GeSiB2As4O13 [P1]; r2SCAN0; computed E_gap 6.87 eV
Cu3(OH)2F4 [P21/c]; r2SCAN+U; maximum local spin magnetic moment μ_spin within a sphere 0.77 μB; average spin splitting in the highest 1 eV of occupied states 0.043 eV; average spin splitting within 1 eV above the conduction band minimum 0.012 eV
Zn2GaCr3Te8 [R-3m]; r2SCAN+rVV10; √⟨u²⟩ per Cartesian component for Zn at 0 K 0.048 Å; √⟨u²⟩ per Cartesian component for Ga at 0 K 0.050 Å; √⟨u²⟩ per Cartesian component for Cr at 0 K 0.043 Å; √⟨u²⟩ per Cartesian component for Te at 0 K 0.037 Å
Pd2TiAl [P4/mmm, #123]; r2SCAN; electronic DOS at the Fermi energy 0.49 per eV per atom
CaPuO4 [R-3m, #166]; r2SCAN; average electron effective mass 7.80 m0
C8H8HgN4S2 [Fdd2, #43]; r2SCAN+rVV10; Pugh's ratio B/G 3.01; vl 2.96 km s⁻¹; sound velocity vT (shear mode) 1.42 km s⁻¹; average sound velocity 1.60 km s⁻¹; Debye temperature θD 208 K; minimal lattice thermal conductivity (k_min) 0.62 W m-1 K-1
CsHoZnTe3 [Cmcm], Li on Zn's site, in the growth that favours it most; r2SCAN+rVV10 with HSE06 band edges; formation energy (charge +1, Fermi level at VBM) 1.14 eV; formation energy (charge 0, Fermi level at VBM) 0.56 eV; formation energy (charge -1, Fermi level at VBM) 0.60 eV
filled skutterudite ThOs4As12; r2SCAN; mean Th Bader volume 21.7 Å^3; mean Os Bader volume 18.0 Å^3; mean As Bader volume 18.3 Å^3